Computed values

Task: estimate the r²SCAN with HSE06 band edges result for substitutional Ga on the Al site in Rh2O3(II)-type Al2O3 (in the growth that favours it most).
Answer: formation energy with Fermi level at valence band top (charge -1) 7.86 eV and formation energy with Fermi level at valence band top (charge -2) 14.98 eV